First-principles data

According to DFT (LDA), Ga2SbB2P5 [Cm] has a unit cell volume of 369.4 Å³ and a number of formula units Z of 2.

At the DFT-r2SCAN level, Be2Si2P3Sb [C2] shows a unit cell volume of 294.6 Å³ and a number of formula units Z of 2.